Crystal	Space group	Theory	Cell volume [Å³]	Number of formula units Z
LiIn	Fd-3m	optB86b-vdW	319.5	8
Zn3TeSe2	Cc, no. 9	r²SCAN	589.9	4